Calculated properties

Task: estimate the r2SCAN meta-GGA result for NbGa2 (P6/mmm).
Answer: cell volume 47.75 Å³, number of formula units Z 1 and volume per atom 15.92 Å³

Task: estimate the MEAM (force field) result for fcc Cu.
Answer: cell volume (4 atoms) 47.17 Å³